DFT results

| compound | symmetry | theory | DOS at the Fermi level [per eV per atom] |
|---|---|---|---|
| tetragonal Ni$_6$ZnIn | #123 | r2SCAN | 0.63 |
| tetragonal Sr$_2$Rh$_4$Ga$_3$Sn | #115 | r2SCAN | 0.50 |
| tetragonal Ca$_2$Ni$_5$C$_3$ | #127 | r2SCAN | 0.60 |
| monoclinic WRuB | #12 | r2SCAN | 0.48 |
| ZnMnN | Cm | r2SCAN | 0.37 |
| orthorhombic NbWB$_2$ | #38 | r2SCAN | 0.36 |
| tetragonal LaRhPdGa$_2$ | #129 | r2SCAN | 0.44 |
| filled skutterudite CeRu4Sb12 | - | r2SCAN | 0.31 |
| SrPdIn | Pnma | r2SCAN | 0.49 |
| hexagonal TaV$_2$B$_6$ | #191 | r2SCAN | 0.42 |
| Sr3PdPt8 | R-3m | r2SCAN | 0.60 |
| monoclinic MgZnBi | #12 | r2SCAN+rVV10 | 0.19 |
| orthorhombic Sr$_2$Zn$_3$Si | #69 | r2SCAN | 0.39 |
| orthorhombic DyNiGe$_2$ | #63 | r2SCAN | 0.38 |
| tetragonal Ni$_3$Pt | #123 | r2SCAN | 1.34 |
| rhombohedral Ba$_2$Cu$_3$ | #166 | r2SCAN | 0.52 |
| tetragonal TiRh$_6$Al | #123 | r2SCAN | 0.80 |
| rhombohedral La$_8$SnSb$_3$Te$_4$ | #166 | r2SCAN+rVV10 | 0.42 |
| cubic La$_4$RhAl$_{12}$ | #229 | r2SCAN | 0.32 |
| cubic Sc$_3$PtC | #221 | r2SCAN | 0.81 |
| tetragonal LaIr$_2$Sb$_2$ | #129 | r2SCAN | 0.58 |
| rhombohedral Sc$_4$Pd$_2$CuAu | #166 | r2SCAN | 0.69 |
| orthorhombic PrGeSi | #74 | r2SCAN | 0.37 |
| orthorhombic Fe$_6$RhPd | #65 | r2SCAN | 0.61 |
| trigonal Hf$_2$CuAuGa$_2$ | #156 | r2SCAN | 0.24 |
| monoclinic RbCdFe$_2$Br$_8$ | #12 | r2SCAN+U+rVV10 | 0.47 |
| tetragonal BaAu$_6$Si$_2$ | #123 | r2SCAN | 0.24 |
| Mg5Hf3 | P4/mmm | r2SCAN | 0.65 |
| HgVBr3 | P-1 | r2SCAN+U+rVV10 | 0.25 |
| Y8AuIn3 | P63mc | r2SCAN | 0.76 |
| tetragonal ordered Hf$_{0.75}$Zr$_{0.25}$Zn | #123 | r2SCAN | 0.20 |
| orthorhombic MoNiGe | #62 | r2SCAN | 0.47 |